First-principles data

According to r2SCAN+U, ThMn2O6 in C2/m, no. 12 has a unit cell volume (18 atoms) of 220.3 Å³ and a volume per atom of 12.24 Å³.
At the r²SCAN level, AlFe4Tc in P-1, no. 2 shows a unit cell volume of 149.5 Å³ and a number of formula units Z of 2.
At the r2SCAN+rVV10 level, AuCrGeTe5 in Pm shows a unit cell volume (16 atoms) of 444.0 Å³ and a volume per atom of 27.75 Å³.
According to HSE, RuCa2SbO7 in Imma, no. 74 has a unit cell volume (44 atoms) of 542.5 Å³.